First-principles data

| formula | space group | case | theory | remark | result |
|---|---|---|---|---|---|
| BaKO6Ta2 | Fm-3m, #225 | - | GGA-PBEsol | without LO-TO splitting | top optical phonon 817 cm-1 |
| Cu2Se2TeZr | C2/m, #12 | - | r²SCAN with spin–orbit coupling | The undoped crystal's own electrons and holes change the coefficient by 10 μV/K or more up to 10¹⁸ per cm³ at 300 K, up to 10¹⁹ at 600 K and up to 10²⁰ at 900 K, and the second set's often at heavier doping and lower temperature too. Those values hang on the gap, and on giving electrons and holes the same relaxation time. r2SCAN usually makes a gap too narrow. HSE06 gives these bands a gap of 0.57 eV | undoped conductivity over relaxation time (300 K) 0.046 ×10¹⁸ per Ω m s; undoped conductivity over relaxation time (600 K) 0.82 ×10¹⁸ per Ω m s; undoped conductivity over relaxation time (900 K) 2.5 ×10¹⁸ per Ω m s |
| Ir3MoTi4(100) surface | I4/mmm, #139 | t_film = 8.8 Å | LDA | - | calculated band gap 0.0 eV |
| KRhSe2 | R-3m | - | MVS | - | hole mass (harmonic mean over directions) 1.302 m_e |
| junction between β-Ga1.5Al0.5O3 and β-Al1.5In0.25Ga0.25O3 on a (001) β-Ga2O3 substrate | - | - | a dielectric-dependent hybrid with spin–orbit coupling | - | electron barrier from the first layer into the second 0.520 eV; calculated first layer's gap 5.39 eV; calculated second layer's gap 6.21 eV |
| Ag5ZnGa6 | C2/m | - | r²SCAN | - | interband ε2 (3 eV) 7.6; interband ε2 (5 eV) 3.8 |
| Al2F9Fe | P-3m1, #164 | - | HSE | - | calculated band gap 5.7 eV |
| Al2Ca3F14Na2 | I2_13, #199 | - | r²SCAN | - | r2SCAN gap without the coupling 8.23 eV |
| Cu2HfPd9 | P4/mmm, #123 | - | r²SCAN | - | mean Bader basin volume (Hf) 12.0 Å³; mean Bader basin volume (Pd) 15.8 Å³; mean Bader basin volume (Cu) 11.5 Å³ |
| P4/nmm BaHfN2(001) on F-43m ThNiSn(100) | - | - | r²SCAN+rVV10 | - | work of separation 1.10 J/m²; shortest distance across 1.80 Å; interface dipole -2.42 eV |
| Cu2LaO2S2Y | P4mm, #99 | - | r²SCAN | - | elastic constant (C11) 192 GPa; elastic constant (C12) 50.1 GPa; elastic constant (C13) 63.0 GPa; elastic constant (C33) 122 GPa; elastic constant (C44) 21.5 GPa; elastic constant (C66) 48.4 GPa |
| SrMg14NiO16 | P4/mmm | - | r²SCAN+U | - | vibrational free energy (50 K) 68 meV/atom; vibrational free energy (100 K) 67 meV/atom; vibrational free energy (200 K) 61 meV/atom; vibrational free energy (298 K) 48 meV/atom; vibrational free energy (600 K) -28 meV/atom; vibrational free energy (1000 K) -184 meV/atom |
| amorphous 69.7HfO2–12.4Ta2O5–18SiO2 (mol%) | - | - | r²SCAN+rVV10 | a learned potential made the glass | electronic dielectric constant 4.04; static dielectric constant 17.1 |
| Cu2InSc | P6_3/mmc, #194 | - | r²SCAN | - | unscreened plasma energy of free electrons 4.27 eV; least unscreened plasma energy over polarisations 3.66 eV; lowest plasmon 12.76 eV; sunlight absorbed by an opaque piece 45 %; daylight through a 10 nm film 30 %; width of hyperbolic range 0.00 eV |
| AlNaTe2 | I4/mcm, #140 | - | r²SCAN+rVV10 | - | calculated least direct gap 1.72 eV |
| MgTe | F-43m, #216 | - | r²SCAN | - | rms displacement along one axis (Mg, 0 K) 6.3 pm; rms displacement along one axis (Mg, 300 K) 14.6 pm; rms displacement along one axis (Te, 0 K) 4.5 pm; rms displacement along one axis (Te, 300 K) 13.5 pm |